We ran Boltzmann equation in r2SCAN+rVV10 on Sc₂SiSe (Cmcm, no. 63) (remark: without scattering by electrons; metallic, and in good metals electrons carry most of the heat; the lattice part leaves out scattering by electrons, so may be too high) and found that its r2SCAN Boltzmann-transport lattice thermal conductivity anisotropy (highest/lowest direction) at 300 K is 3.21, its lattice contribution to the thermal conductivity along the least conducting axis at 300 K, calculated by solving the BTE with the r²SCAN functional is 6.51 W/(m K), its κl,avg (300 K, phonon BTE, r2SCAN) is 15.74 W/(m K) and its direction-averaged lattice thermal conductivity κL for 20 nm grains at 300 K from dispersion-corrected r2SCAN is 6.11 W/(m K).